When AlPO4 (I-4) is calculated with r2SCAN, the basal-plane hole effective mass is 6.3 m₀ and the hole eff. mass (c direction) is 5.3 m₀.
We ran r2SCAN on KCuHfSeS2 (Cmcm) and found that its hole effective mass along the a axis is 0.26 m₀ and its hole eff. mass (c direction) is 0.72 m₀.
When Ba2Sb2S5 (Ima2) is calculated with r2SCAN+rVV10, the effective hole mass parallel to b is 0.20 m₀, the hole eff. mass (c direction) is 0.21 m₀ and the hole effective mass along the a axis is 0.23 m₀.
When Ba2Mg3F10 (C2/m) is calculated with r2SCAN, the effective hole mass parallel to b is 16 m₀, the hole effective mass at 12° from the c axis is 22 m₀ and the hole effective mass m_h* at 12° from the (100) normal is 26 m₀.
We ran r2SCAN+U on BaCdNiF6 (P-31c) and found that its basal-plane hole effective mass is 47 m₀.
When Sr2CuF6 (I4/mmm) is calculated with r2SCAN, the basal-plane hole effective mass is 1.1 m₀.
When K3TiCl7 (Cm) is calculated with r2SCAN+rVV10, the m_h* along [101] is 1.8 m₀.
When CsAg2NbBr8 (P-1) is calculated with r2SCAN+rVV10, the hole effective mass at 16° from the b axis is 0.41 m₀, the m*_h (13° off [111]) is 2.1 m₀ and the m*_h (16° off [10−1]) is 18 m₀.